Simulation summary

| formula | symmetry | functional | remark | result |
|---|---|---|---|---|
| LaKGeSe4 | P21, no. 4 | r²SCAN and r²SCAN+rVV10 | signs depend on the cell's orientation | ions' part of the Pockels coefficient (r22) -1.37 pm/V; ions' part of the Pockels coefficient (r32) 0.97 pm/V; ions' part of the Pockels coefficient (r52) -0.88 pm/V; ions' part of the Pockels coefficient (r12) 0.24 pm/V; ions' part of the Pockels coefficient (r61) 0.18 pm/V; ions' part of the Pockels coefficient (r43) 0.05 pm/V |
| BeCdGe2P4 | I-4 | DFT-r2SCAN | signs depend on the cell's orientation | ions' part of the Pockels coefficient (r41) -0.31 pm/V; ions' part of the Pockels coefficient (r63) -0.44 pm/V; ions' part of the Pockels coefficient (r51) -0.02 pm/V; ions' part of the Pockels coefficient (r13) -0.06 pm/V |
| V2YLaO8 | I-4m2, no. 119 | DFT-r2SCAN | signs depend on the cell's orientation | ions' part of the Pockels coefficient (r13) 0.57 pm/V; ions' part of the Pockels coefficient (r51) 0.25 pm/V |
| CuLaO3 | Ama2, no. 40 | DFT-r2SCAN | signs depend on the cell's orientation | ions' part of the Pockels coefficient (r51) 0.65 pm/V; ions' part of the Pockels coefficient (r33) -1.50 pm/V; ions' part of the Pockels coefficient (r13) -0.82 pm/V; ions' part of the Pockels coefficient (r42) 0.70 pm/V; ions' part of the Pockels coefficient (r23) -0.25 pm/V |
| Y4Na5Si4O16F | I-4, no. 82 | DFT-r2SCAN | signs depend on the cell's orientation | ions' part of the Pockels coefficient (r63) 0.28 pm/V; ions' part of the Pockels coefficient (r41) 0.22 pm/V; ions' part of the Pockels coefficient (r13) -0.25 pm/V; ions' part of the Pockels coefficient (r51) -0.04 pm/V |
| BiTeO3F | Pca21, no. 29 | DFT-r2SCAN | signs depend on the cell's orientation | ions' part of the Pockels coefficient (r13) -11.7 pm/V; ions' part of the Pockels coefficient (r23) 6.10 pm/V; ions' part of the Pockels coefficient (r33) 6.62 pm/V; ions' part of the Pockels coefficient (r51) -2.74 pm/V; ions' part of the Pockels coefficient (r42) -1.33 pm/V |
| VSrTlO4 | P212121, no. 19 | DFT-r2SCAN | signs depend on the cell's orientation | ions' part of the Pockels coefficient (r41) -0.33 pm/V; ions' part of the Pockels coefficient (r52) -0.18 pm/V; ions' part of the Pockels coefficient (r63) 0.07 pm/V |
| BaAl2O7B2 | R32, no. 155 | DFT-r2SCAN | signs depend on the cell's orientation | ions' part of the Pockels coefficient (r11) 0.39 pm/V; ions' part of the Pockels coefficient (r41) -0.53 pm/V |
| CdLi2SiO4 | Pmn21, no. 31 | DFT-r2SCAN | signs depend on the cell's orientation | ions' part of the Pockels coefficient (r33) 1.12 pm/V; ions' part of the Pockels coefficient (r23) -0.66 pm/V; ions' part of the Pockels coefficient (r13) -0.76 pm/V; ions' part of the Pockels coefficient (r42) -0.39 pm/V; ions' part of the Pockels coefficient (r51) -0.26 pm/V |
| ordered ZnGeAs1.5P0.5 | C2, no. 5 | DFT-r2SCAN | signs depend on the cell's orientation | ions' part of the Pockels coefficient (r61) -0.70 pm/V; ions' part of the Pockels coefficient (r12) -0.66 pm/V; ions' part of the Pockels coefficient (r43) 0.60 pm/V; ions' part of the Pockels coefficient (r32) 0.61 pm/V; ions' part of the Pockels coefficient (r41) 0.39 pm/V; ions' part of the Pockels coefficient (r63) 0.38 pm/V |
| Ba2Ge5Si3O18 | P-6 | DFT-r2SCAN | signs depend on the cell's orientation | ions' part of the Pockels coefficient (r22) -0.91 pm/V; ions' part of the Pockels coefficient (r11) -0.04 pm/V |
| InMg2BiO6 | R3, no. 146 | DFT-r2SCAN | signs depend on the cell's orientation | ions' part of the Pockels coefficient (r13) 3.09 pm/V; ions' part of the Pockels coefficient (r11) -0.28 pm/V; ions' part of the Pockels coefficient (r33) 1.51 pm/V; ions' part of the Pockels coefficient (r22) 0.14 pm/V; ions' part of the Pockels coefficient (r41) 0.14 pm/V; ions' part of the Pockels coefficient (r51) 0.26 pm/V |
| PbSrGeO4 | P212121, no. 19 | DFT-r2SCAN | signs depend on the cell's orientation | ions' part of the Pockels coefficient (r63) 1.40 pm/V; ions' part of the Pockels coefficient (r41) 0.60 pm/V; ions' part of the Pockels coefficient (r52) -0.85 pm/V |
| Al8SiO14 | Pmc21 | DFT-r2SCAN | signs depend on the cell's orientation | ions' part of the Pockels coefficient (r51) -0.06 pm/V; ions' part of the Pockels coefficient (r23) 0.00 pm/V; ions' part of the Pockels coefficient (r42) 0.18 pm/V; ions' part of the Pockels coefficient (r13) 0.02 pm/V |
| Ga2Se2S | Cc, no. 9 | DFT-r2SCAN | signs depend on the cell's orientation | ions' part of the Pockels coefficient (r33) 1.09 pm/V; ions' part of the Pockels coefficient (r13) -1.59 pm/V; ions' part of the Pockels coefficient (r51) -0.41 pm/V; ions' part of the Pockels coefficient (r42) -0.66 pm/V; ions' part of the Pockels coefficient (r11) 0.89 pm/V; ions' part of the Pockels coefficient (r53) 0.16 pm/V |
| LiGaN4H8 | P21, no. 4 | r²SCAN and r²SCAN+rVV10 | signs depend on the cell's orientation | ions' part of the Pockels coefficient (r22) -0.98 pm/V; ions' part of the Pockels coefficient (r61) -0.52 pm/V; ions' part of the Pockels coefficient (r52) 0.56 pm/V; ions' part of the Pockels coefficient (r32) -0.29 pm/V; ions' part of the Pockels coefficient (r43) 0.19 pm/V; ions' part of the Pockels coefficient (r41) 0.16 pm/V |